Simulation summary

## face-centered cubic Ba
DFT-LDA results
unit-cell volume (4 atoms): 214.9 Å³
volume per atom: 53.72 Å³

## SnCdAgCuS2Se2 (P1)
HSE06 hybrid DFT results
unit-cell volume (Z = 1): 197.5 Å³

## HfSnO4 (Pnc2)
DFT (PBEsol) results
unit-cell volume: 144.0 Å³
number of formula units Z: 2
volume per atom: 12.00 Å³

## InLa2Se4Cl (C2/m)
r²SCAN+rVV10 results
unit-cell volume: 413.6 Å³
number of formula units Z: 2